First-principles data

formula	space group	case	functional	mean IS (vs. metallic Ru) [mm/s]
monoclinic Ru4Mn2BaO11	C2/c	99Ru Mössbauer spectroscopy	DFT (r2SCAN)	-0.41
orthorhombic Ru3W	Pmmn	99Ru Mössbauer spectroscopy	DFT (r2SCAN)	0.04
Zr2WRu5B2	P4/mbm	99Ru Mössbauer spectrum	DFT (r2SCAN)	-0.11
tetragonal SnRu4Y5	P4/mmm	99Ru Mössbauer spectroscopy	DFT (r2SCAN)	-0.18